Formula  Space group  Case  Theory  Remark  Result
YScAg2Sn2  P3m1  -  HSE06  -  calculated band gap with spin-orbit coupling 0.00 eV
C6H14Cl3N2NaO8  P-1  -  r²SCAN+rVV10  -  mean Bader basin volume (Na) 9.0 Å³; mean Bader basin volume (C) 7.1 Å³; mean Bader basin volume (O) 19.6 Å³; mean Bader basin volume (N) 15.4 Å³; mean Bader basin volume (H) 2.1 Å³; mean Bader basin volume (Cl) 27.5 Å³
BaYAgTe3  Cmcm  Mg_{Y} center, at the chemical potential limit most favorable to the defect  r²SCAN+rVV10 with HSE06 band edges  -  formation energy with Fermi level at valence band top (charge 0) 0.78 eV; formation energy with Fermi level at valence band top (charge -1) 0.80 eV
Na2InSn2Cl7  Imm2  -  r²SCAN+rVV10  -  hole mass (along a) 0.28 m_e; hole mass (along c) 0.37 m_e
Mo2O3  R-3c  -  r²SCAN+U  -  bulk modulus 196 GPa
Sc12Pd6Bi  Im-3  -  r²SCAN  -  interband ε2 (0.5 eV) 40; interband ε2 (0.75 eV) 54; interband ε2 (1 eV) 43; interband ε2 (1.25 eV) 33; interband ε2 (1.5 eV) 22; interband ε2 (2 eV) 18
InAu2Sb  R-3m  -  PBEsol  -  bulk modulus 86 GPa
Al(SO4)F  C2/c  -  r²SCAN shifted to the HSE06 gap  -  onset of direct absorption at 1 per μm 9.66 eV; calculated onset above band gap 1.24 eV; onset of direct absorption at 10 per μm 10.28 eV; direct absorption at 589 nm 0.00 per μm; efficiency of an ideal solar cell 0.5 μm thick by direct absorption 0.0 %
Na4AuIBrCl  P2/m  under uniaxial strain of +1.6% in the [001] direction  r²SCAN  -  calculated smallest direct gap 2.759 eV
KGa2Cl7  Pna21  -  r²SCAN+rVV10  -  rms displacement along one axis at 298 K (K) 0.228 Å; rms displacement along one axis at 298 K (Ga) 0.163 Å; rms displacement along one axis at 298 K (Cl) 0.194 Å
Ti6Pd5Sb  Cmmm  -  r²SCAN  -  energy of formation -0.5 eV per atom
CsOsTaO6  Imma  -  r²SCAN  -  energy of formation -2.1 eV per atom
ZrTi3Ge2  Fmm2  -  PBEsol  -  calculated band gap 0.0 eV
ordered SiSe1.5S0.5  Cm  -  r²SCAN+rVV10  -  distance to the next valence band 0.67 eV
Y2FeCo3  R-3m  -  PBEsol  -  net moment 0.7 μB per atom
MgYAlGe2  P3m1  (11-20)-oriented surface, t_film = 4.2 Å  r²SCAN  -  surface electron affinity 3.5 eV
SrPd4In8  I4/mmm  -  r²SCAN  -  quadrupole coupling size (Pd) 65.0 MHz; highest NQR line (Pd) 19.5 MHz
Ca2MoO5  C2  under 9 GPa pressure  HSE06  -  calculated band gap 4.5 eV
CaMn2As2  P-3m1  (0001) plane strained biaxially by +2%  TM  not the ground state  net moment 1.1 μB per atom
Mn0.5Cd0.5Se  P6_3mc  substitutionally disordered alloy  HSE06  -  calculated band gap 2.3 eV
LaMg6Ag  R-3m  -  r²SCAN  -  states at the Fermi level 0.48 per eV per atom